Computed values

DFT (r2SCAN) run on AuMnSb2 (Pm) finished: absolute value of the spin moment μ_S at the Mn site (SOC included) = 4.10 Bohr magnetons, net spin moment with SOC = 3.88 μB per formula unit
DFT (r2SCAN) run on Co6MgY12 (Im-3) finished: crystallographic density D_x = 5.09 g/cm³
PET-MAD-S 1.6 (machine-learned potential) run on Ga2SeY2 (R-3m) finished: bulk modulus = 72 GPa
r2SCAN+rVV10 run on Pm-3m LaZn(111) on P63/mmc MoTe2(0001) (remark: this method failed a lab check: work of separation) finished: interfacial work of separation = 0.964 J m-2
r2SCAN+rVV10 run on Te2SO7 (Pmn21) finished: C11 = 115 GPa, C12 = 54.3 GPa, C13 = 27.6 GPa, C22 = 97.4 GPa, C23 = 26.2 GPa, C33 = 41.2 GPa
DFT (r2SCAN) run on O4RuSr (I4_1/amd) finished: formation energy from the elements = -1.78 eV atom⁻¹
r2SCAN+rVV10 with HSE06 band edges run on rock-salt barium telluride (Fm-3m), H_{i} defect finished: 0–0 transition energy for electron capture starting from charge state 0 = 1.34 eV
r2SCAN shifted to the HSE06 gap run on CuGd3O6 (P-1) finished: principal refractive index at 589 nm (39° from a) = 2.08, n (λ = 589 nm, E at 32° to c) = 2.49, principal refractive index at 589 nm (20° from b) = 2.67
r2SCAN with HSE06 band edges run on Ag2BaO2 (I4_1/amd), Eu_{Ag} defect, μ_i fixed by the host's decomposition phases (remark: further charges may be stable) finished: defect formation energy of the +2 charge state for E_F at the valence band edge = 0.30 eV, defect formation energy of the +1 charge state for E_F at the valence band edge = 1.67 eV, defect formation energy of the 0 charge state for E_F at the valence band edge = 4.59 eV
r2SCAN+rVV10 with HSE06 band edges run on MoSSe monolayer (Se side down) supported on IrTe2 (remark: this method failed a lab check: a barrier's change between two contacts, against spectra) finished: φ_Bn = 1.15 eV, φ_Bp = 0.795 eV
DFT (PBEsol) run on Na2O2Pd (R-3m) finished: lowest Γ-point phonon frequency excluding acoustic modes (imaginary reported as negative) = 125.4 cm⁻¹
Stillinger-Weber (force field) run on Cd4SSe2Te3Zn2 (P1) finished: atomic volume = 28.3 A^3/atom